Sr3GeS4 (Pmn21) / r2SCAN+rVV10 / cell volume V (Z = 2) 420.3 Å³
MnFeO2 (P4/mmm) / vdW-DF-cx / unit cell volume 43.96 Å³ / number of atoms in the cell 4
ZrNb2VN4 (Imm2) / PBEsol / volume of the unit cell (16 atoms) 164.4 Å³ / volume per atom 10.27 Å³
Hg2Pd2Se3S (P1) / vdW-DF-cx / conventional cell volume 177.1 Å³ / number of formula units Z 1
ZrSi2N4 (Cc) / r2SCAN / volume of the unit cell 682.1 Å³ / number of formula units Z 8
RbC (P-62m) / MACE-MPA-0 (machine-learned potential) / cell volume (12 atoms) 327.7 Å³
Al3GaAs4 (P3m1) / MACE-MPA-0 (machine-learned potential) / cell volume V 188.6 Å³ / number of formula units Z 1
BaCaCu2Si2 (P-3m1) / PBEsol+D3 / unit-cell volume 127.2 Å³ / number of formula units Z 1